Computed values

Q: What does r2SCAN give for macedonite (lead(II) titanate) ((110) plane strained biaxially by +3%)?
A: The energy relative to the unstrained cell is 12.51 meV/atom and the mean in-plane stress, positive in tension is 5.213 GPa.

Q: What does PBEsol+D3(BJ) give for antiperovskite Sr3PbO ((110) plane strained biaxially by +2%)?
A: The energy relative to the unstrained cell is 7.316 meV/atom and the mean in-plane stress, positive in tension is 2.225 GPa.

Task: estimate the SevenNet-l3i5 (machine-learned potential) result for ordered Mo0.5W0.5O3 in P4mm, #99 (ε_[110] = -2.4%, uniaxial).
Answer: energy relative to the unstrained cell 11.40 meV/atom and uniaxial stress, positive in tension -10.31 GPa

Task: estimate the HISS result for Sr4Sc4In3Ga in I4mm, #107 (ε_[110] = +1%, uniaxial).
Answer: energy relative to the unstrained cell 0.701 meV/atom and uniaxial stress, positive in tension 0.719 GPa